Computed values

formula, symmetry, case, functional, result
SrB2PtO6, R-3, -, HSE06+BSE, excitation energy of the lowest-lying bright excitonic state 3.619 eV
PtNaO6I, P312, -, HSE06+BSE, excitation energy of the lowest-lying bright excitonic state 2.538 eV
C4Cl3CoO4Si, R3, external pressure of 4.5 GPa, HSE06+BSE, excitation energy of the lowest-lying bright excitonic state 3.428 eV; n(589 nm) with excitonic effects 1.987